Calculated properties

Calculations on AsCsF6K (space group No. 156) with LDA (remark: doubtful: it relaxed to a cell whose proportions differ from the given one's by over 8%) yield a unit cell volume of 139.1 Å³, a number of atoms in the cell of 9 and a volume per atom of 15.46 Å³. With rev-vdW-DF2, we obtain for AgAlCs2F6 (space group No. 225) a volume of the unit cell (Z = 4) of 671.8 Å³. With rVV10, we obtain for CrS6Ta2 (space group No. 12) a volume of the unit cell (Z = 2) of 362.0 Å³. Calculations on HfP2Ti3 (space group No. 107) with GGA-PBEsol yield a volume of the conventional unit cell of 180.0 Å³ and a number of atoms in the cell of 12. Calculations on SrZn2Sb2 (space group P-3m1) with GGA-PBEsol yield a unit cell volume (Z = 1) of 132.5 Å³. With r²SCAN, we obtain for NaAlTe2 (space group I4/mcm) a conventional cell volume (Z = 4) of 469.8 Å³. With r²SCAN, we obtain for O6OsSrY (space group No. 163) a volume of the unit cell (Z = 2) of 271.3 Å³. With r²SCANh, we obtain for Al23Ge2N36Y11 (space group No. 1) a cell volume V (Z = 1) of 885.6 Å³. Calculations on CaS32Y16Zn7 (space group No. 215) with r²SCANh yield a unit cell volume (Z = 1) of 1344 Å³ and a volume per atom of 24.00 Å³. With GGA-PBEsol, we obtain for Nb5Ni (space group No. 65) a unit-cell volume of 195.6 Å³, a number of atoms in the cell of 12 and a volume per atom of 16.30 Å³. With r²SCAN, we obtain for anatase TiO2 (space group I41/amd) a unit cell volume (Z = 4) of 136.7 Å³. Calculations on LaCrF6 (space group Fm-3m) with r²SCAN yield a volume of the conventional unit cell of 607.9 Å³ and a number of atoms in the cell of 32.